Computed values

cesium copper arsenide (Cs₂CuAs) (Cmcm, no. 63)
functional: GGA-PBEsol
calculated band gap: 0.89 eV

thallium silver bismuth chloride (TlAgBiCl₆) (C2, no. 5)
functional: r²SCAN+rVV10
calculated least direct gap: 0.37 eV
calculated band gap with spin-orbit coupling: 0.29 eV

Na4ScSbO6 (C2)
functional: r²SCAN
mean phonon frequency (Na): 221 cm-1
mean phonon frequency (Sc): 286 cm-1
mean phonon frequency (Sb): 233 cm-1
mean phonon frequency (O): 425 cm-1

Fm-3m Ir(111) on Fm-3m ErSb(100), fit 2
functional: r²SCAN+rVV10
work of separation: 2.80 J/m²
shortest distance across: 2.63 Å
contact potential: 1.50 eV

ZrNbCu intermetallic (P4/nmm, no. 129)
functional: r²SCAN
phonon-limited resistivity at 300 K along the best direction in r2SCAN, with any correction for spin-orbit coupling: 23.84 μΩ cm

Ta₇Ni intermetallic (I4/mmm, no. 139), external pressure of 4.5 GPa
functional: HSE
density of states within about 0.2 eV of the Fermi level: 0.512 states/eV per atom

BiSiTe3 (P-31m)
functional: r²SCAN+rVV10 and r²SCAN
strongest infrared line: 79 cm-1
strongest infrared line's intensity: 646 km/mol
total infrared intensity: 1391 km/mol
highest polar longitudinal frequency: 354 cm-1

SbP₅O₁₄ (Pnma, no. 62), N-for-O substitution, Wyckoff position 8d at (0.12, 0.5, 0.68)
functional: r²SCAN with HSE06 band edges
remark: further charges may be stable
emission width at 300 K (electron capture at charge 0): 0.89 eV

C2H3K2O5P (P21/c)
functional: r²SCAN+rVV10
bulk modulus: 27 GPa

1L-PtSTe/1L-ZrSSe
functional: r²SCAN+rVV10
remark: unreliable, as it has next to no gap
binding energy: 15.0 meV/Å²
spacing: 3.60 Å
interface dipole: -0.299 eV

Sc₂Se₂S (Immm, no. 71)
functional: r²SCAN
mean Bader charge (Sc): 1.83 e
mean Bader charge (Se): -1.18 e
mean Bader charge (S): -1.30 e

MgHg4SeTe4 (Imm2)
functional: HISS+SOC
calculated smallest direct gap: 0.509 eV
hole mass (harmonic mean over directions): 0.098 m_e

Hg4S2SeTe (I-42m)
functional: LDA
lowest optical phonon at the zone centre (negative if imaginary): 19.58 cm⁻¹

Sr2NiPd3Sn4 (P-4m2)
functional: r²SCAN
states at the Fermi level: 0.49 per eV per atom

LaI₂F (R3m, no. 160)
functional: r²SCAN+rVV10
energy above hull: 0.0 meV/atom
cohesive energy: 4.73 eV/atom
density: 5.47 g/cm³
formation energy with spin-orbit coupling: -2.716 eV/atom

Sc₅Rh₂ intermetallic (C2/c, no. 15)
functional: r²SCAN
elastic constant (C11): 97.1 GPa
elastic constant (C12): 70.5 GPa
elastic constant (C13): 67.8 GPa
elastic constant (C22): 111 GPa
elastic constant (C23): 76.1 GPa
elastic constant (C33): 111 GPa